{"compound": "TiRhAg2", "space_group": "I4/mmm", "method": "hybrid DFT (HSE06)", "cell volume (Z = 2) [Å³]": 125.1}
{"compound": "Cs3KHg2Cl8", "space_group": "P-3m1", "method": "r2SCAN+rVV10", "unit cell volume (14 atoms) [Å³]": 487.9}
{"compound": "Co2Si", "space_group": "P-62m", "method": "HISS", "volume of the unit cell (9 atoms) [Å³]": 101.2}
{"compound": "TaIr", "space_group": "Pm-3m", "method": "DFT (PBE)", "cell volume [Å³]": 33.12, "number of atoms in the cell": 2}